crystal; space group; method; result
HfTiN; Cmmm; DFT-PBEsol; "cell volume V 162.5 Å³; number of atoms in the cell 12"
NbMo; Pm-3m, no. 221; DFT-PBE; "cell volume V 33.54 Å³; number of atoms in the cell 2"
γ-Ge3N4; Fd-3m; DFT (r2SCAN); "cell volume V (56 atoms) 554.4 Å³; volume per atom 9.900 Å³"
Zn2ThGe4O12; R-3, no. 148; hybrid DFT (HSE06); "cell volume V (hexagonal axes) 618.4 Å³; number of formula units Z 3"
Rb4SeS5; Cm; TM; "cell volume V 592.5 Å³; number of formula units Z 2"
MgVFe4Si2; P4/mmm, no. 123; DFT-PBEsol; "cell volume V 87.52 Å³; number of atoms in the cell 8"
XA-type Fe2CoSi; -; vdW-DF3-opt2; "cell volume V 172.5 Å³; number of atoms in the cell 16"
Hg4SeS3; P-43m; RPBE+D3; "cell volume V 218.0 Å³; number of atoms in the cell 8"
Cu3InAl2; P4/mmm, no. 123; r2SCAN+rVV10; "cell volume V 85.01 Å³; number of formula units Z 1"
Sc2RuNi; P4/mmm; vdW-DF3-opt1; "cell volume V 62.22 Å³; number of atoms in the cell 4"
RuIrAgCu; P3m1; DFT (r2SCAN); cell volume V (Z = 1) 56.92 Å³
Rb2AgRhH6; P-3m1, no. 164; mBEEF; cell volume V (10 atoms) 169.0 Å³
TlInAs2; P4/mmm, no. 123; SevenNet-l3i5 (machine-learned potential); "cell volume V 102.3 Å³; number of atoms in the cell 4"
Hf6FeAs2; P-62m, no. 189; DFT-PBEsol; cell volume V (9 atoms) 163.6 Å³
zirconium dialuminide; P6/mmm, no. 191; PET-OMAD-S (machine-learned potential); cell volume V (Z = 1) 53.19 Å³
InAl6P7; Imm2, no. 44; DFT (LDA); "cell volume V 577.3 Å³; number of formula units Z 2"
K2Zn2BiSb; P-6m2, no. 187; r2SCAN+rVV10; "cell volume V 188.9 Å³; number of atoms in the cell 6"
In2SbP; P-4m2; revPBE+D3(BJ); "cell volume V 120.1 Å³; number of atoms in the cell 4"
Sc4InGaC2; R-3m, no. 166; DFT-PBEsol; "cell volume V (hexagonal axes) 416.1 Å³; number of formula units Z 3"
InCl3; C2/m; SevenNet-l3i5+D3(BJ) (machine-learned potential); cell volume V (16 atoms) 429.6 Å³
pyrite-type nickel diphosphide; -; DFT (r2SCAN); "cell volume V 161.0 Å³; number of atoms in the cell 12; volume per atom 13.42 Å³"
TaNbCr4; I-4m2, no. 119; HSE12s; "cell volume V 160.5 Å³; number of formula units Z 2"
Cs3OCl; P6_3/mmc, no. 194; DFT (r2SCAN); "cell volume V 363.4 Å³; number of atoms in the cell 10"
In7Ge5; Pmm2, no. 25; DFT (r2SCAN); "cell volume V 280.3 Å³; number of atoms in the cell 12"
Sn3GeSi10; R3m, no. 160; DFT-PBEsol; "cell volume V (hexagonal axes) 966.3 Å³; number of formula units Z 3"
RuPt3; P4/nmm, no. 129; DFT (r2SCAN); "cell volume V 118.7 Å³; number of formula units Z 2"
AgCu2NbSe4; I-42m, no. 121; vdW-DF-cx; "cell volume V 349.4 Å³; number of formula units Z 2"
potassium manganese trichloride; Pnma, no. 62; r2SCAN+U+rVV10; "cell volume V 486.6 Å³; number of atoms in the cell 20; volume per atom 24.33 Å³"
Sc3Mg3In2; Pmmm, no. 47; DFT (r2SCAN); "cell volume V 178.2 Å³; number of formula units Z 1; volume per atom 22.27 Å³"
KCO2H; Cmcm, no. 63; PET-OMat-S (machine-learned potential); "cell volume V 295.2 Å³; number of atoms in the cell 20"
TiVO4; Cmmm, no. 65; DFT-PBEsol; cell volume V (Z = 2) 120.4 Å³
GeYInSe4; I-4m2; MACE-MPA-0 (machine-learned potential); cell volume V (14 atoms) 363.1 Å³